Computed values

Formula  Functional  Remark  Result
film of P4₂/mnm GeO₂(100) on I4₁/a BaWO₄(101)  r²SCAN+rVV10  -  work of separation 0.234 J/m²; shortest distance across 2.84 Å; interface dipole 0.135 eV
I-42d AgGaSe2(103) on I-42d CuAlTe2(103)  r²SCAN+rVV10  -  work of separation 1.32 J/m²; shortest distance across 2.39 Å; interface dipole -0.181 eV
film of Pm3̄m PrCd(100) on Pbam PbZrO₃(001)  r²SCAN+rVV10  this method failed a lab check: work of separation  work of separation 2.24 J/m²
film of C2 Ni₅Ge₃(100) on P3̄m1 BaMg₂Sb₂(101̄1)  r²SCAN+rVV10  this method failed a lab check: work of separation  work of separation 1.63 J/m²
film of Fm3̄m SrO(100) on Cmcm CaPtO₃(110)  r²SCAN+rVV10  -  work of separation 0.925 J/m²; shortest distance across 2.42 Å; interface dipole -1.34 eV
I41/amd LuVO4(110) on I41/amd YVO4(110), fit 2  r²SCAN+rVV10  -  work of separation 2.27 J/m²; shortest distance across 2.23 Å; interface dipole 0.301 eV
F-43m BN(110) on Fm-3m RaF2(110)  r²SCAN+rVV10  -  work of separation 0.85 J/m²; shortest distance across 1.48 Å; interface dipole 2.74 eV
film of Fm3̄m Na₂Te(110) on R3̄m KPrS₂(101̄4)  r²SCAN+rVV10  -  work of separation 0.377 J/m²; shortest distance across 2.76 Å; interface dipole 0.197 eV